According to r²SCAN+rVV10, Im-3m Li(100) on Pm-3m Sc3InN(100) has an ideal work of separation of 1.38 J/m2, a minimum interfacial distance of 2.01 Å and a Φ(Li) − Φ(Sc3InN) of -0.361 eV.
At the r²SCAN+rVV10 level, RbTiTe2 [C2/c] shows a density-of-states mass of conduction electrons of 5.3 mₑ, an effective conduction band density of states (300 K) of 3.1e+20 cm^-3, a separation between the lowest conduction band and the next one of the same spin of 0.19 eV, a hole effective mass mp* of 6.7 mₑ, a density-of-states mass md* for holes of 13 mₑ and an effective DOS Nv (T = 300 K) of 1.1e+21 cm^-3.
According to r²SCAN with HSE06 band edges, K at the Ba position (K_Ba) in BaCa2MgSi2O8 [P-3] (growth conditions most conducive to defect formation) (remark: further charges may be stable) has a formation energy (charge 0, Fermi level at VBM) of 1.27 eV and a formation energy (charge -1, Fermi level at VBM) of 2.70 eV.
According to r²SCAN + SOC, free carriers (electrons) in BaGa2(P2O7)2 [P-1] has a (PF/τ)_max (300 K) of 3.0 ×10¹⁰ W/(m K² s), a (PF/τ)_max (600 K) of 8.2 ×10¹⁰ W/(m K² s) and a (PF/τ)_max (900 K) of 15 ×10¹⁰ W/(m K² s).
At the PBEsol level, alpha-BaCu2Se2 shows an E_onset (α = 10 μm⁻¹) of 1.758 eV, a spectral reflectance at 589 nm of 36.27 %, a refractive index at 589 nm of 3.848, an extinction coefficient κ (λ = 589 nm) of 0.806, a refractive index at 193 nm of 2.141 and an extinction coefficient κ (λ = 193 nm) of 2.169.
At the optPBE-vdW level, PdAuNiSn2 [P3m1] (remark: doubtful: it includes the strain energy of another functional's geometry) shows an E_form of -0.2 eV/atom.
At the r2SCAN level, Li2Th2As3O [P4/nmm] shows a closest Th–O contact distance of 2.41 Å, a closest Li–As contact distance of 2.59 Å, a minimum As–As interatomic distance of 2.84 Å and a closest Th–As contact distance of 3.03 Å.
According to r²SCAN + SOC, As2Te2S [P-1] (remark: The undoped crystal's own electrons and holes change the coefficient by 10 μV/K or more up to 10¹⁹ per cm³ at 600 K and up to 10²⁰ at 900 K, and the second set's often at heavier doping and lower temperature too. Those values, of which some even have their sign reversed, hang on the gap, and on giving electrons and holes the same relaxation time. r2SCAN usually makes a gap too narrow. HSE06 gives these bands a gap of 0.74 eV) has a Seebeck coefficient along the maximum-conductivity direction at zero doping and T = 300 K of -617 uV/K, a Seebeck coefficient along the maximum-conductivity direction at zero doping and T = 600 K of -379 uV/K, a Seebeck coefficient along the maximum-conductivity direction at zero doping and T = 900 K of -300 uV/K, a S (undoped, second-best conducting axis, 300 K) of 222 uV/K, a S (undoped, second-best conducting axis, 600 K) of 152 uV/K and a S (undoped, second-best conducting axis, 900 K) of 119 uV/K.
At the SevenNet-l3i5+D3(BJ) (machine-learned potential) level, In2Ga4PBi5 [P3m1] shows a wavenumber of the lowest-lying optical phonon at the Brillouin zone centre (negative if imaginary) of 15.34 cm^-1.
According to r2SCAN, Mg2SiO4 [P-3m1] (at 600 K) has a lattice thermal conductivity along the a axis of 3.4 W/(m K), a lattice thermal conductivity κl in the b direction of 3.4 W/(m K) and a LTC along the c-axis of 7.5 W/(m K).
According to HSE06 + SOC, free carriers (electrons) in Mg2ZnP2 [P3m1] has a thermopower S with 1e+18 carriers/cm³ at 300 K of -483 uV/K, a thermopower S with 1e+19 carriers/cm³ at 300 K of -288 uV/K, a thermopower S with 1e+20 carriers/cm³ at 300 K of -117 uV/K and a thermopower S with 1e+21 carriers/cm³ at 300 K of -44 uV/K.
According to r²SCAN+rVV10 with HSE06 band edges, La at the Hg position (La_Hg) in ordered Hg0.5Cd0.5Se0.5S0.5 [R3m] has an ε(+1/0) − Ev of 0.69 eV and an Ec − ε(+1/0) of 0.01 eV.
At the r2SCAN level, ordered Sc0.2Al0.8N [P6_3mc] shows a cell volume per atom of 11 Å³ per atom.
At the r²SCAN+rVV10 level, NaMgSbSe3 [P2_1/m] shows an E_form of -1.0 eV/atom.
According to r²SCAN+rVV10, SrCaMgAsP [Cmc2_1] (T = 300 K) has a median phonon mean free path for heat conduction of 34 nm, a median group velocity of heat-carrying phonons of 2.7 km/s and a median τph (heat carriers) of 12 ps.
At the PBEsol level, V4PbC2As [P-6m2] (in the V4GaC2As lattice) shows a bulk modulus K of 270 GPa.